Simulation summary

Task: estimate the DFT-r2SCAN result for CuYSe2 [P3m1].
Answer: volume of the unit cell 92.36 Å³ and number of atoms in the cell 4

Task: estimate the DFT-r2SCAN result for PdKCsO2 [C2/m].
Answer: unit cell volume (Z = 4) 373.4 Å³

Q: What does WC give for germanium(IV) selenide (GeSe2) [Fdd2]?
A: The volume of the conventional unit cell (Z = 8) is 664.0 Å³.

Q: What does DFT-r2SCAN give for Ag3SF [R3]?
A: The cell volume V (hexagonal axes) is 1072 Å³, the number of formula units Z is 12 and the volume per atom is 17.86 Å³.

Q: What does DFT-PBEsol give for Cu3Al5 [Pmm2]?
A: The unit cell volume (8 atoms) is 111.6 Å³.

Q: What does DFT-r2SCAN give for MgCuLiSiO4 [Pc]?
A: The volume of the conventional unit cell (Z = 2) is 169.9 Å³.

Q: What does DFT-r2SCAN give for CoEuNaH6 [F-43m]?
A: The unit cell volume is 357.1 Å³ and the number of formula units Z is 4.

Task: estimate the DFT-PBEsol result for Rh3MgB [Amm2].
Answer: volume of the conventional unit cell 130.3 Å³ and number of formula units Z 2

Task: estimate the DFT-r2SCAN result for Ta6AsSe [P2_1/m].
Answer: unit cell volume 290.6 Å³, number of formula units Z 2 and volume per atom 18.16 Å³

Q: What does DFT-HSE06 give for Rh2O3(II)-type aluminium oxide?
A: The unit cell volume (Z = 4) is 165.5 Å³ and the volume per atom is 8.273 Å³.

Q: What does PET-OMat-S (machine-learned potential) give for Au3Cs3P2 [R-3m]?
A: The conventional cell volume (hexagonal axes, Z = 3) is 819.1 Å³ and the volume per atom is 34.13 Å³.

Q: What does MACE-MPA-0 (machine-learned potential) give for Zn3NaRbO4 [Cm]?
A: The conventional cell volume is 261.2 Å³ and the number of formula units Z is 2.